DFT-r2SCAN run on hexagonal LaPtGe in P-6m2, No. 187 finished: E_form = -1.2 eV per atom
PET-OMat-S (machine-learned potential) run on TiSi2-type RuAl2 finished: E_form = -0.7 eV per atom
r²SCAN+rVV10 run on rhombohedral La2RhSi in R3m, No. 160 finished: E_form = -0.8 eV per atom
DFT-r2SCAN run on tetragonal Ir4Zn2GaAl in P4/mmm, No. 123 finished: E_form = -0.5 eV per atom
DFT-r2SCAN run on hexagonal elpasolite Cs2NaGaF6 finished: E_form = -3.1 eV per atom
r²SCAN+rVV10 run on cubic Ga8BiAs7 in F-43m, No. 216 finished: E_form = -0.3 eV per atom
DFT-HSE06 run on Dion–Jacobson perovskite RbSr2Nb3O10 finished: E_form = -2.9 eV per atom
r²SCAN+rVV10 run on NbHSe2 in R3m finished: E_form = -0.9 eV per atom
rev-vdW-DF2 run on triclinic AgHg2I5 in P1, No. 1 finished: E_form = -0.5 eV per atom
DFT-r2SCAN run on orthorhombic PdAu5Zn6 in Immm, No. 71 finished: E_form = -0.3 eV per atom
r²SCAN0 run on monoclinic Ba2O(SeO4) in C2/m, No. 12 finished: E_form = -2.1 eV per atom
DFT-PBEsol run on tetragonal Mg2CdZn2Se5 in I-4m2, No. 119 finished: E_form = -0.9 eV per atom
MS0 run on cubic MgPbF6 in Fm-3m, No. 225 finished: E_form = -2.5 eV per atom
PET-MAD-S 1.6 (machine-learned potential) run on tetragonal ZnAl2HfN4 in I-42m, No. 121 finished: E_form = -1.3 eV per atom
DFT-r2SCAN run on monoclinic Ba2Ca2Hg4BiSb3 in Cm, No. 8 (remark: doubtful: it includes the strain energy of another functional's geometry) finished: E_form = -0.7 eV per atom
DFT-r2SCAN run on Li4Mg3HgHf2O10 in C2 finished: E_form = -2.7 eV per atom